DFT results

According to MACE-MPA-0 (machine-learned potential), cubic ZnCo3N (Pm-3m) has a volume of the conventional unit cell of 51.95 Å³ and a number of formula units Z of 1.
According to DFT-PBE, rhombohedral Ti2Si3C5 (R3m) has a volume of the conventional unit cell (hexagonal axes, Z = 3) of 346.2 Å³.
According to HSE06+D3(BJ), MoWReS5Te (Cm) has a volume of the conventional unit cell of 320.4 Å³ and a number of formula units Z of 2.
At the DFT (LDA) level, orthorhombic TaVS5 (Pmm2) shows a volume of the conventional unit cell (Z = 2) of 278.4 Å³ and a volume per atom of 19.88 Å³.
At the DFT-HSE06 level, monoclinic Y4CoCuPd (P2/m) shows a volume of the conventional unit cell of 319.7 Å³, a number of atoms in the cell of 14 and a volume per atom of 22.84 Å³.
According to PET-MAD-S 1.6 (machine-learned potential), orthorhombic Al5P4As (Imm2) has a volume of the conventional unit cell (20 atoms) of 419.5 Å³.
According to r2SCAN+D3(BJ), V2MoS5Te (P3m1) has a volume of the conventional unit cell of 168.1 Å³, a number of atoms in the cell of 9 and a volume per atom of 18.68 Å³.
According to DFT-r2SCAN, tetragonal V6ZnHgN (I4/mmm) has a volume of the conventional unit cell (36 atoms) of 468.3 Å³.
At the DFT (LDA) level, rhombohedral SiC (R-3m) shows a volume of the conventional unit cell (hexagonal axes) of 129.9 Å³ and a number of formula units Z of 6.
At the DFT-r2SCAN level, orthorhombic YMgCo2 (Pmma) shows a volume of the conventional unit cell (8 atoms) of 146.7 Å³ and a volume per atom of 18.34 Å³.
According to DFT-r2SCAN, CsNa2H2F (Immm) has a volume of the conventional unit cell (Z = 2) of 223.1 Å³ and a volume per atom of 18.59 Å³.
At the PBE+D3 level, C15 HfMo2 shows a volume of the conventional unit cell (24 atoms) of 422.9 Å³ and a volume per atom of 17.62 Å³.
At the rev-vdW-DF2 level, trigonal ScGe2SbSe5 (P3m1) shows a volume of the conventional unit cell of 217.1 Å³, a number of formula units Z of 1 and a volume per atom of 24.13 Å³.
At the DFT-r2SCAN level, ScTiAl2 (I4/mmm) shows a volume of the conventional unit cell of 142.3 Å³ and a number of formula units Z of 2.
According to DFT-PBEsol, tetragonal Ca5Si2Sb (I4/mcm) has a volume of the conventional unit cell (32 atoms) of 862.4 Å³.
At the DFT-PBEsol level, cubic Ba2HfTiO6 (Fm-3m) (remark: doubtful: the cells may differ in a second way, such as a distortion that only some of them made, so their differences needn't come from the stated change) shows a volume of the conventional unit cell of 540.7 Å³ and a number of atoms in the cell of 40.
According to DFT-r2SCAN, rhombohedral Cd2Pb3S3Se2 (R-3m) has a volume of the conventional unit cell (hexagonal axes) of 752.2 Å³ and a number of formula units Z of 3.
At the DFT (LDA) level, InSbTe3 (Cm) shows a volume of the conventional unit cell of 307.3 Å³ and a number of atoms in the cell of 10.
According to DFT-r2SCAN, LaPtZnAl2 (P4/nmm) has a volume of the conventional unit cell (10 atoms) of 198.9 Å³.
At the DFT-r2SCAN level, rhombohedral NiZr2Te2 (R-3m) shows a volume of the conventional unit cell (hexagonal axes) of 381.0 Å³ and a number of formula units Z of 3.
According to mBEEF, cubic TiPt2Al (Fm-3m) has a volume of the conventional unit cell (Z = 4) of 237.4 Å³ and a volume per atom of 14.84 Å³.
At the r2SCANh level, triclinic Ag11Hg6InGe6S24 (P1) shows a volume of the conventional unit cell (Z = 1) of 1121 Å³.
According to r2SCAN+rVV10, triclinic C11H17F3N2O2 (P-1) has a volume of the conventional unit cell (70 atoms) of 612.5 Å³ and a volume per atom of 8.750 Å³.
At the SCAN level, InGaPSb (P3m1) shows a volume of the conventional unit cell (4 atoms) of 107.6 Å³.
At the DFT-HSE06 level, rhombohedral LiAlS2 (R-3m) shows a volume of the conventional unit cell (hexagonal axes, Z = 3) of 232.0 Å³.
At the DFT-r2SCAN level, BaV2Sb2 (Pm) shows a volume of the conventional unit cell (Z = 28) of 3786 Å³.
According to DFT-PBEsol, tetragonal BaSrBi (I4/mmm) has a volume of the conventional unit cell of 478.8 Å³ and a number of atoms in the cell of 12.
According to PET-OMat-S+D3(BJ) (machine-learned potential), monoclinic WMoS4 (Cm) has a volume of the conventional unit cell of 210.9 Å³ and a number of formula units Z of 2.
According to DFT-r2SCAN, orthorhombic SiSe2 (C2221) has a volume of the conventional unit cell (Z = 8) of 689.6 Å³ and a volume per atom of 28.73 Å³.
According to PET-OMat-S (machine-learned potential), tetragonal Mo3Re5 (P4/mmm) has a volume of the conventional unit cell (8 atoms) of 123.0 Å³.
At the DFT-r2SCAN level, La6As3P (Cm) shows a volume of the conventional unit cell of 673.0 Å³ and a number of formula units Z of 2.
At the r2SCAN+rVV10 level, cubic PdSnSe (P213) shows a volume of the conventional unit cell (12 atoms) of 250.8 Å³.